Computed values

La3VSb5 in No. 193 by a learned potential, quasi-harmonic to first order, on a structure that the potential relaxed and DFT didn't → direction-averaged linear CTE at room temperature (MLIP) 15.2 ppm/K, average Grüneisen parameter at room temperature from a machine-learning potential 2.00, thermal pressure coefficient at room temperature from a machine-learning potential 2.99 MPa/K, a-axis CTE at room temperature (MLIP) 13.7 ppm/K, b-axis CTE at room temperature (ML potential) 13.7 ppm/K, coefficient of linear thermal expansion parallel to c at room temperature (machine learning force field) 18.3 ppm/K
NaLa3O4 in No. 221 by a learned potential, quasi-harmonic to first order, on a structure that the potential relaxed and DFT didn't → direction-averaged linear CTE at room temperature (MLIP) 9.1 ppm/K, linear thermal expansivity α averaged over 300–1000 K with a machine-learned force field 10.1 ppm/K, average Grüneisen parameter at room temperature from a machine-learning potential 1.54, thermal pressure coefficient at room temperature from a machine-learning potential 3.52 MPa/K, a-axis CTE at room temperature (MLIP) 9.1 ppm/K, b-axis CTE at room temperature (ML potential) 9.1 ppm/K
TiZn12 in No. 139 by a learned potential, quasi-harmonic to first order, on a structure that the potential relaxed and DFT didn't → direction-averaged linear CTE at room temperature (MLIP) 21.1 ppm/K, average Grüneisen parameter at room temperature from a machine-learning potential 2.11, thermal pressure coefficient at room temperature from a machine-learning potential 5.65 MPa/K, a-axis CTE at room temperature (MLIP) 20.9 ppm/K, b-axis CTE at room temperature (ML potential) 20.9 ppm/K, coefficient of linear thermal expansion parallel to c at room temperature (machine learning force field) 21.4 ppm/K
LiCaPt in No. 189 by PET-OMAD, quasi-harmonic to first order (on a structure that the potential relaxed and DFT didn't) → direction-averaged linear CTE at room temperature (MLIP) 14.8 ppm/K, average Grüneisen parameter at room temperature from a machine-learning potential 1.25, a-axis CTE at room temperature (MLIP) 27.6 ppm/K, b-axis CTE at room temperature (ML potential) 27.6 ppm/K, coefficient of linear thermal expansion parallel to c at room temperature (machine learning force field) -10.9 ppm/K
BeB2C2 in No. 26 by a learned potential, quasi-harmonic to first order, on a structure that the potential relaxed and DFT didn't → direction-averaged linear CTE at room temperature (MLIP) 3.8 ppm/K, linear thermal expansivity α averaged over 300–1000 K with a machine-learned force field 6.3 ppm/K, average Grüneisen parameter at room temperature from a machine-learning potential 0.71, thermal pressure coefficient at room temperature from a machine-learning potential 1.65 MPa/K, a-axis CTE at room temperature (MLIP) 1.1 ppm/K, b-axis CTE at room temperature (ML potential) 1.1 ppm/K
Nd3Eu3B5O15 in No. 186 by a learned potential, quasi-harmonic to first order, on a structure that the potential relaxed and DFT didn't → direction-averaged linear CTE at room temperature (MLIP) 10.1 ppm/K, average Grüneisen parameter at room temperature from a machine-learning potential 1.35, thermal pressure coefficient at room temperature from a machine-learning potential 3.02 MPa/K, a-axis CTE at room temperature (MLIP) 4.4 ppm/K, b-axis CTE at room temperature (ML potential) 4.4 ppm/K, coefficient of linear thermal expansion parallel to c at room temperature (machine learning force field) 21.6 ppm/K
Sr2Mn3O8 in No. 12 by PET-OMat, quasi-harmonic to first order (on a structure that the potential relaxed and DFT didn't) → direction-averaged linear CTE at room temperature (MLIP) 8.3 ppm/K, linear thermal expansivity α averaged over 300–1000 K with a machine-learned force field 10.0 ppm/K, average Grüneisen parameter at room temperature from a machine-learning potential 1.10
SrS3 in No. 7 by PET-OMAD, quasi-harmonic to first order (on a structure that the potential relaxed and DFT didn't) → direction-averaged linear CTE at room temperature (MLIP) 17.9 ppm/K, linear thermal expansivity α averaged over 300–1000 K with a machine-learned force field 18.5 ppm/K, average Grüneisen parameter at room temperature from a machine-learning potential 1.12
Zr3B4C in No. 166 by a learned potential, quasi-harmonic to first order, on a structure that the potential relaxed and DFT didn't → direction-averaged linear CTE at room temperature (MLIP) 5.0 ppm/K, linear thermal expansivity α averaged over 300–1000 K with a machine-learned force field 6.5 ppm/K, average Grüneisen parameter at room temperature from a machine-learning potential 1.41, thermal pressure coefficient at room temperature from a machine-learning potential 3.62 MPa/K, a-axis CTE at room temperature (MLIP) 4.7 ppm/K, b-axis CTE at room temperature (ML potential) 4.7 ppm/K
LiCu2Ga4 in No. 123 by a learned potential, quasi-harmonic to first order, on a structure that the potential relaxed and DFT didn't → direction-averaged linear CTE at room temperature (MLIP) 22.9 ppm/K, average Grüneisen parameter at room temperature from a machine-learning potential 1.81, thermal pressure coefficient at room temperature from a machine-learning potential 4.71 MPa/K, a-axis CTE at room temperature (MLIP) 26.1 ppm/K, b-axis CTE at room temperature (ML potential) 26.1 ppm/K, coefficient of linear thermal expansion parallel to c at room temperature (machine learning force field) 16.6 ppm/K
Ca2PdAg2Zn4 in No. 12 by PET-OMat, quasi-harmonic to first order (on a structure that the potential relaxed and DFT didn't) → direction-averaged linear CTE at room temperature (MLIP) 22.9 ppm/K, average Grüneisen parameter at room temperature from a machine-learning potential 1.96
orthorhombic WP by PET-OMAD, quasi-harmonic to first order (on a structure that the potential relaxed and DFT didn't) → direction-averaged linear CTE at room temperature (MLIP) 4.6 ppm/K, linear thermal expansivity α averaged over 300–1000 K with a machine-learned force field 5.1 ppm/K, average Grüneisen parameter at room temperature from a machine-learning potential 1.16, a-axis CTE at room temperature (MLIP) 7.0 ppm/K, b-axis CTE at room temperature (ML potential) -9.5 ppm/K, coefficient of linear thermal expansion parallel to c at room temperature (machine learning force field) 16.4 ppm/K
NiF3 in No. 148 by a learned potential, quasi-harmonic to first order, on a structure that the potential relaxed and DFT didn't → direction-averaged linear CTE at room temperature (MLIP) 17.1 ppm/K, average Grüneisen parameter at room temperature from a machine-learning potential 0.87, thermal pressure coefficient at room temperature from a machine-learning potential 2.66 MPa/K, a-axis CTE at room temperature (MLIP) 22.3 ppm/K, b-axis CTE at room temperature (ML potential) 22.3 ppm/K, coefficient of linear thermal expansion parallel to c at room temperature (machine learning force field) 6.6 ppm/K
Sc3P in No. 62 by a learned potential, quasi-harmonic to first order, on a structure that the potential relaxed and DFT didn't → direction-averaged linear CTE at room temperature (MLIP) 9.8 ppm/K, linear thermal expansivity α averaged over 300–1000 K with a machine-learned force field 10.5 ppm/K, average Grüneisen parameter at room temperature from a machine-learning potential 1.24, thermal pressure coefficient at room temperature from a machine-learning potential 2.29 MPa/K, a-axis CTE at room temperature (MLIP) 9.2 ppm/K, b-axis CTE at room temperature (ML potential) 12.5 ppm/K
HgTl2Sb in No. 129 by PET-OMat, quasi-harmonic to first order, on a structure that the potential relaxed and DFT didn't → direction-averaged linear CTE at room temperature (MLIP) 28.2 ppm/K, average Grüneisen parameter at room temperature from a machine-learning potential 1.95, thermal pressure coefficient at room temperature from a machine-learning potential 2.69 MPa/K, a-axis CTE at room temperature (MLIP) -102.1 ppm/K, b-axis CTE at room temperature (ML potential) -102.1 ppm/K, coefficient of linear thermal expansion parallel to c at room temperature (machine learning force field) 288.8 ppm/K
HfCu2Si2 in No. 139 by PET-OMAD, quasi-harmonic to first order, on a structure that the potential relaxed and DFT didn't → direction-averaged linear CTE at room temperature (MLIP) 13.5 ppm/K, a-axis CTE at room temperature (MLIP) 12.9 ppm/K, b-axis CTE at room temperature (ML potential) 12.9 ppm/K
ordered Cs0.5K0.5MgF3 in No. 225 by a learned potential, quasi-harmonic to first order, on a structure that the potential relaxed and DFT didn't → direction-averaged linear CTE at room temperature (MLIP) 18.7 ppm/K, average Grüneisen parameter at room temperature from a machine-learning potential 1.57, thermal pressure coefficient at room temperature from a machine-learning potential 4.18 MPa/K, a-axis CTE at room temperature (MLIP) 18.7 ppm/K, b-axis CTE at room temperature (ML potential) 18.7 ppm/K, coefficient of linear thermal expansion parallel to c at room temperature (machine learning force field) 18.7 ppm/K
LaPd4Ge12 in No. 204 by a learned potential, quasi-harmonic to first order, on a structure that the potential relaxed and DFT didn't → direction-averaged linear CTE at room temperature (MLIP) 9.3 ppm/K, linear thermal expansivity α averaged over 300–1000 K with a machine-learned force field 9.7 ppm/K, average Grüneisen parameter at room temperature from a machine-learning potential 1.42, thermal pressure coefficient at room temperature from a machine-learning potential 3.00 MPa/K, a-axis CTE at room temperature (MLIP) 9.3 ppm/K, b-axis CTE at room temperature (ML potential) 9.3 ppm/K
PrRh2Hg2Tl5 in No. 38 by a learned potential, quasi-harmonic to first order, on a structure that the potential relaxed and DFT didn't → direction-averaged linear CTE at room temperature (MLIP) 21.4 ppm/K, average Grüneisen parameter at room temperature from a machine-learning potential 2.55, thermal pressure coefficient at room temperature from a machine-learning potential 4.74 MPa/K, a-axis CTE at room temperature (MLIP) 17.0 ppm/K, b-axis CTE at room temperature (ML potential) 21.3 ppm/K, coefficient of linear thermal expansion parallel to c at room temperature (machine learning force field) 26.0 ppm/K
Y2RuAl in No. 225 by a learned potential, quasi-harmonic to first order, on a structure that the potential relaxed and DFT didn't → direction-averaged linear CTE at room temperature (MLIP) 9.1 ppm/K, linear thermal expansivity α averaged over 300–1000 K with a machine-learned force field 9.4 ppm/K, average Grüneisen parameter at room temperature from a machine-learning potential 1.34, thermal pressure coefficient at room temperature from a machine-learning potential 2.47 MPa/K, a-axis CTE at room temperature (MLIP) 9.1 ppm/K, b-axis CTE at room temperature (ML potential) 9.1 ppm/K
Cu5Te2Br in No. 19 by a learned potential, quasi-harmonic to first order, on a structure that the potential relaxed and DFT didn't → direction-averaged linear CTE at room temperature (MLIP) 18.4 ppm/K, average Grüneisen parameter at room temperature from a machine-learning potential 1.57, thermal pressure coefficient at room temperature from a machine-learning potential 3.30 MPa/K, a-axis CTE at room temperature (MLIP) 20.8 ppm/K, b-axis CTE at room temperature (ML potential) 4.6 ppm/K, coefficient of linear thermal expansion parallel to c at room temperature (machine learning force field) 30.0 ppm/K
CrReO4F2 in No. 1 by PET-OMat, quasi-harmonic to first order (on a structure that the potential relaxed and DFT didn't) → direction-averaged linear CTE at room temperature (MLIP) 13.9 ppm/K, linear thermal expansivity α averaged over 300–1000 K with a machine-learned force field 15.5 ppm/K, average Grüneisen parameter at room temperature from a machine-learning potential 0.67
Zr5Sn3Si in P63/mcm by a learned potential, quasi-harmonic to first order, on a structure that the potential relaxed and DFT didn't → direction-averaged linear CTE at room temperature (MLIP) 8.3 ppm/K, linear thermal expansivity α averaged over 300–1000 K with a machine-learned force field 8.7 ppm/K, average Grüneisen parameter at room temperature from a machine-learning potential 1.61, thermal pressure coefficient at room temperature from a machine-learning potential 3.00 MPa/K, a-axis CTE at room temperature (MLIP) 7.4 ppm/K, b-axis CTE at room temperature (ML potential) 7.4 ppm/K
VCoB3 in No. 63 by a learned potential, quasi-harmonic to first order, on a structure that the potential relaxed and DFT didn't → direction-averaged linear CTE at room temperature (MLIP) 6.1 ppm/K, linear thermal expansivity α averaged over 300–1000 K with a machine-learned force field 8.1 ppm/K, average Grüneisen parameter at room temperature from a machine-learning potential 1.51, thermal pressure coefficient at room temperature from a machine-learning potential 5.12 MPa/K, a-axis CTE at room temperature (MLIP) 7.6 ppm/K, b-axis CTE at room temperature (ML potential) 6.1 ppm/K
Li6AuZn in Fm-3m by a learned potential, quasi-harmonic to first order, on a structure that the potential relaxed and DFT didn't → direction-averaged linear CTE at room temperature (MLIP) 38.2 ppm/K, average Grüneisen parameter at room temperature from a machine-learning potential 1.35, thermal pressure coefficient at room temperature from a machine-learning potential 3.07 MPa/K, a-axis CTE at room temperature (MLIP) 38.2 ppm/K, b-axis CTE at room temperature (ML potential) 38.2 ppm/K, coefficient of linear thermal expansion parallel to c at room temperature (machine learning force field) 38.2 ppm/K
Zr5Ir3B in No. 193 by a learned potential, quasi-harmonic to first order, on a structure that the potential relaxed and DFT didn't → direction-averaged linear CTE at room temperature (MLIP) 8.4 ppm/K, linear thermal expansivity α averaged over 300–1000 K with a machine-learned force field 8.7 ppm/K, average Grüneisen parameter at room temperature from a machine-learning potential 2.01, thermal pressure coefficient at room temperature from a machine-learning potential 4.41 MPa/K, a-axis CTE at room temperature (MLIP) 4.5 ppm/K, b-axis CTE at room temperature (ML potential) 4.5 ppm/K
Mg4Ir7Sb6 in No. 229 by a learned potential, quasi-harmonic to first order, on a structure that the potential relaxed and DFT didn't → direction-averaged linear CTE at room temperature (MLIP) 9.5 ppm/K, linear thermal expansivity α averaged over 300–1000 K with a machine-learned force field 9.8 ppm/K, average Grüneisen parameter at room temperature from a machine-learning potential 2.02, thermal pressure coefficient at room temperature from a machine-learning potential 4.42 MPa/K, a-axis CTE at room temperature (MLIP) 9.5 ppm/K, b-axis CTE at room temperature (ML potential) 9.5 ppm/K
half-Heusler MgPtSb by PET-OMAD, quasi-harmonic to first order (on a structure that the potential relaxed and DFT didn't) → direction-averaged linear CTE at room temperature (MLIP) 12.7 ppm/K, linear thermal expansivity α averaged over 300–1000 K with a machine-learned force field 13.2 ppm/K, average Grüneisen parameter at room temperature from a machine-learning potential 1.91, a-axis CTE at room temperature (MLIP) 12.7 ppm/K, b-axis CTE at room temperature (ML potential) 12.7 ppm/K, coefficient of linear thermal expansion parallel to c at room temperature (machine learning force field) 12.7 ppm/K
Zr3Nb2Pb3As in No. 193 by a learned potential, quasi-harmonic to first order, on a structure that the potential relaxed and DFT didn't → direction-averaged linear CTE at room temperature (MLIP) 9.3 ppm/K, linear thermal expansivity α averaged over 300–1000 K with a machine-learned force field 9.6 ppm/K, average Grüneisen parameter at room temperature from a machine-learning potential 1.84, thermal pressure coefficient at room temperature from a machine-learning potential 3.55 MPa/K, a-axis CTE at room temperature (MLIP) 8.3 ppm/K, b-axis CTE at room temperature (ML potential) 8.3 ppm/K
LaPdGe in Imm2 by a learned potential, quasi-harmonic to first order, on a structure that the potential relaxed and DFT didn't → direction-averaged linear CTE at room temperature (MLIP) 12.6 ppm/K, average Grüneisen parameter at room temperature from a machine-learning potential 1.85, thermal pressure coefficient at room temperature from a machine-learning potential 3.48 MPa/K, a-axis CTE at room temperature (MLIP) 7.9 ppm/K, b-axis CTE at room temperature (ML potential) 18.6 ppm/K, coefficient of linear thermal expansion parallel to c at room temperature (machine learning force field) 11.3 ppm/K
AgCd in No. 62 by PET-OMat, quasi-harmonic to first order (on a structure that the potential relaxed and DFT didn't) → direction-averaged linear CTE at room temperature (MLIP) 31.1 ppm/K, a-axis CTE at room temperature (MLIP) 7.3 ppm/K, b-axis CTE at room temperature (ML potential) 47.6 ppm/K, coefficient of linear thermal expansion parallel to c at room temperature (machine learning force field) 38.5 ppm/K [measured: AgCd (Pm-3m): linear thermal expansion coefficient 20 10⁻⁶/K (293 K); AgCd (cubic, Pm-3m): linear thermal expansion coefficient 20 10⁻⁶/K (298 K)]
ZrIrSn in F-43m by PET-OMAD, quasi-harmonic to first order (on a structure that the potential relaxed and DFT didn't) → direction-averaged linear CTE at room temperature (MLIP) 8.0 ppm/K, linear thermal expansivity α averaged over 300–1000 K with a machine-learned force field 8.2 ppm/K, average Grüneisen parameter at room temperature from a machine-learning potential 1.76, a-axis CTE at room temperature (MLIP) 8.0 ppm/K, b-axis CTE at room temperature (ML potential) 8.0 ppm/K, coefficient of linear thermal expansion parallel to c at room temperature (machine learning force field) 8.0 ppm/K